Simulation summary

Task: estimate the MS-PBEl result for trigonal Ga<sub>2</sub>AlLi<sub>3</sub>O<sub>6</sub> (space group P-31m).
Answer: formation energy -2.12 eV/atom

Q: What does r2SCAN+U give for SrV13O18 (space group P1)?
A: The formation energy is -2.46 eV/atom.

Q: What does r2SCAN+rVV10 give for C4H14Br4N2Pd (space group P21/c)?
A: The formation energy is -0.37 eV/atom.

Experiment gives Ta2O5 (β, orthorhombic) a formation enthalpy of -2047.3 kJ/mol.
Task: estimate the r2SCAN result for monoclinic Ta<sub>2</sub>O<sub>5</sub> (space group Cm).
Answer: formation energy -3.03 eV/atom

Q: What does r2SCAN give for Rb2MoI4Br2 (space group I4/mmm)?
A: The formation energy is -1.22 eV/atom.

Task: estimate the r2SCAN result for monoclinic Ga<sub>3</sub>W<sub>2</sub>Nb<sub>4</sub>C<sub>3</sub> (space group C2/c).
Answer: formation energy -0.41 eV/atom

Task: estimate the r2SCAN result for monoclinic FeCa<sub>2</sub>Si<sub>2</sub> (space group C2/m).
Answer: formation energy -0.40 eV/atom

Experiment gives YSb (Fm-3m) a formation enthalpy of -53 kcal/mol (NaCl type).
Task: estimate the vdW-DF3-opt2 result for rock-salt YSb (space group Fm-3m).
Answer: formation energy -1.23 eV/atom

Q: What does r2SCAN+rVV10 give for CsThBS4 (space group P21/m)?
A: The formation energy is -1.59 eV/atom.

Q: What does r2SCAN give for IrP2 (space group Fdd2)?
A: The formation energy is -0.80 eV/atom.

Task: estimate the r2SCAN+rVV10 result for monoclinic WIr<sub>2</sub>O<sub>7</sub> (space group P2<sub>1</sub>/c).
Answer: formation energy -1.48 eV/atom

Task: estimate the r2SCAN+U result for orthorhombic PtZnCuO<sub>4</sub> (space group Imma).
Answer: formation energy -1.06 eV/atom

Task: estimate the r2SCAN+rVV10 result for hexagonal RhBa<sub>6</sub>Sb<sub>2</sub> (space group P-62m).
Answer: formation energy -0.77 eV/atom

Task: estimate the r2SCAN+rVV10 result for Ba3ThSe7 (space group Imm2).
Answer: formation energy -1.92 eV/atom

Task: estimate the LDA result for trigonal Mn<sub>2</sub>PbCl<sub>6</sub> (space group P-31m) (remark: doubtful: it includes the strain energy of another functional's geometry).
Answer: formation energy -1.09 eV/atom

Q: What does r2SCAN give for hexagonal Zr<sub>4</sub>C<sub>2</sub>SbP (space group P-6m2)?
A: The formation energy is -1.07 eV/atom.

Task: estimate the r2SCAN result for a chemically disordered alloy of La<sub>0.208</sub>Lu<sub>1.792</sub>O<sub>3</sub> (space group Ia-3).
Answer: formation energy -3.82 eV/atom

Q: What does r2SCAN give for aluminogermanate sodalite Al<sub>3</sub>Li<sub>4</sub>Ge<sub>3</sub>O<sub>12</sub>Cl?
A: The formation energy is -2.46 eV/atom.

Q: What does r2SCAN give for TaMn4Ir (space group F-43m)?
A: The formation energy is -0.11 eV/atom.

Q: What does r2SCAN+U give for cubic Cr<sub>4</sub>Cu<sub>3</sub>O<sub>12</sub> (space group Im-3)?
A: The formation energy is -1.55 eV/atom.

Task: estimate the r2SCAN+U result for monoclinic NiCuLi<sub>2</sub>F<sub>6</sub> (space group P2<sub>1</sub>/c).
Answer: formation energy -2.51 eV/atom

Q: What does r2SCAN give for monoclinic RhNiKS<sub>3</sub> (space group P2<sub>1</sub>/m)?
A: The formation energy is -0.77 eV/atom.

Task: estimate the r2SCAN+rVV10 result for rhombohedral SiPo (space group R3m).
Answer: formation energy 0.38 eV/atom

Q: What does r2SCAN give for cubic Zn<sub>24</sub>Mg<sub>5</sub> (space group I-43m)?
A: The formation energy is -0.06 eV/atom.